compound & symmetry & theory & distance to the convex hull [meV per atom] & cohesive energy per atom [eV/atom] & N(E$_F$) [per eV per atom] & γ$_{band}$ [mJ/(mol K²)] & density ρ [g cm⁻³] \\
\hline
Mg$_3$InSe$_4$ & P-43m & r2SCAN+rVV10 & 148 & 3.48 & 0.29 & 5.52 & 3.75 \\